First-principles data

Calculations on Mn2TiO5 (space group Cc) with r²SCAN+U yield a unit cell volume of 336.6 Å³ and a number of formula units Z of 4.